We ran RPBE on the (201) surface plane of Ti<sub>2</sub>W<sub>2</sub>C<sub>3</sub> (Cmmm) and found that its adsorption energy of N by RPBE is -1.84 eV.